{"formula": "NaVWO6", "sg": "P3", "xc": "r²SCAN", "total magnetic moment per atom [μ_B/atom]": 0.00}
{"formula": "NaMg2PCl2", "sg": "P-3m1", "xc": "derived from G0W0 with the Bethe-Salpeter equation (from r²SCAN)", "calculated absolute offset of the optical energy gap from 4.4 eV [eV]": 0.58}